Computed values

With r²SCAN, we obtain for Ca4CrN4 (No. 2) a stiffness coefficient c44 of 47.9 GPa, a stiffness coefficient c55 of 48.0 GPa, a stiffness coefficient c66 of 59.8 GPa, a stiffness coefficient c14 of -5.5 GPa, a stiffness coefficient c15 of 11.2 GPa and a stiffness coefficient c16 of -6.4 GPa. With r²SCAN+rVV10, we obtain for InGeTe3 (No. 148) (at 600 kelvin) a phonon thermal conductivity of 0.88 W/m-K, an isotopically pure lattice thermal conductivity of 0.89 W/m-K, a lattice contribution to the thermal conductivity with 100 nm grains of 0.72 W/m-K, a lattice contribution to the thermal diffusivity of 0.69 mm²/s, a volumetric heat capacity at constant volume of 1.29 MJ/(m³ K) and an anharmonic linewidth/frequency (heat-capacity-weighted, %) of 6.0. Calculations on CaNiSnO(PO4)2 (Pnma) with r²SCAN+U yield a maximum spin moment within an atomic sphere of 1.73 Bohr magnetons, a mean spin-splitting energy over the uppermost 1 eV of the occupied bands of 0.010 eV, an average spin splitting in the lowest 1 eV of unoccupied states of 0.019 eV and an energy of the most stable non-altermagnetic spin configuration with respect to the most stable altermagnetic one of 0.0 meV per magnetic atom. With r²SCAN+rVV10 with HSE06 band edges, we obtain for BiF3(010) (Pnma) contacted by Hf2Si(101) (I4/mcm) (remark: this method failed a lab check: a barrier's change between two metals on one substrate) a p-SBH of 3.71 eV. With HSE06 + SOC, we obtain for holes in the valence band of Al2BiAs (No. 122) a S (900 K, doping 1e+18 cm⁻³) of 608 uV/K, a S (900 K, doping 1e+19 cm⁻³) of 416 uV/K, a S (900 K, doping 1e+20 cm⁻³) of 231 uV/K and a S (900 K, doping 1e+21 cm⁻³) of 90 uV/K. Calculations on γ-Na2BeF4 (at 300 kelvin) with r²SCAN yield a cubic anharmonicity of the forces at classical thermal amplitudes as a percentage of the harmonic term of 21, a percent 4-phonon contribution to τ⁻¹ of heat-carrying phonons of 13 and a coherence contribution to lattice thermal conductivity in percent of 19. With r²SCAN, we obtain for Ca5AgGa4 (No. 123) an ε2 at 3 eV excluding the intraband (Drude) term of 6.9 and an ε2 at 5 eV excluding the intraband (Drude) term of 4.1. With GFN1-xTB (tight binding), we obtain for Ga2Al2NP3 (No. 8) ((100) in-plane biaxial strain of +2%) an E_strained − E_unstrained of 7.533 meV per atom and a direction-averaged in-plane stress σip (positive for tension) of 2.994 GPa. With r²SCAN, we obtain for Th6Mn23-type Zr6Fe23 a stiffness coefficient c11 of 219 GPa, a stiffness coefficient c12 of 111 GPa and a stiffness coefficient c44 of 73.8 GPa. Calculations on Hf3Pd4Bi4 (No. 121) with r²SCAN yield a bulk elastic modulus of 103 GPa. With r²SCAN, we obtain for SrMg2Pd3 (No. 191) a Pd 4d orbital occupancy per atom of 9.6 and an occupied Pd 4d band centre relative to EF of -2.89 eV. Calculations on C8H16Cl2O2Pt (C2/c) with r²SCAN+rVV10 yield a Vzz(O) of 13.3 ×10²¹ V/m², an electric field gradient asymmetry η at the oxygen nucleus of 0.24, an O quadrupolar coupling magnitude of 8.23 MHz, a max. NQR freq. (O) of 2.44 MHz, a Vzz(Cl) of 15.3 ×10²¹ V/m² and an electric field gradient asymmetry η at the chlorine nucleus of 0.08.